DFT results

According to LDA, Co2B (I4/mcm, No. 140) (remark: doubtful: it includes the strain energy of another functional's geometry) has a ΔEf of -0.3 eV/atom.
At the r²SCAN+rVV10 level, CoGeS4 (P2, No. 3) shows a calculated Eg^dir of 0.42 eV.
According to r2SCAN, Rb6Si2O7 (P21/c) has a clamped-ion dielectric permittivity ε(∞) of 2.58, a lattice contribution to the permittivity ε_latt of 5.17, a n of 1.61, a birefringence Δn of 0.006, an optical reflectivity at photon energies below Eg of 0.054 and an electronic polarizability αe of 23.6 Å³ per formula unit.
At the r2SCAN level, the complex formed by beryllium substituting for aluminum and an aluminum vacancy in AlAs (remark: Be_Al–v_Al can rearrange into a lower defect) shows a triple acceptor level (2-/3-) above Ev of 1.14 eV and a transition level (3-/4-) above Ev of 1.85 eV.